[r²SCAN with HSE06 band edges] orthorhombic Ca2Si, H interstitial defect, at the defect's most favorable μ limit: formation energy with the Fermi level at midgap = 0.84 eV
[r²SCAN+rVV10 with HSE06 band edges] orthorhombic Bi2Se3 (space group Pnma), Nd on Bi's site, site 4c at 0.01 0.25 0.17, in the growth that favours it most: formation energy with the Fermi level at midgap = 0.20 eV
[r²SCAN with HSE06 band edges] CuPdS3Sb (space group P2_12_12_1), vanadium incorporated on the Cu sublattice, at the defect's most favorable μ limit (remark: further charges may be stable): formation energy with the Fermi level at midgap = 1.64 eV
[r²SCAN with HSE06 band edges] CLi2N2 (space group I4/mmm), Cu incorporated on the Li sublattice, at the defect's most favorable μ limit: formation energy with the Fermi level at midgap = 1.93 eV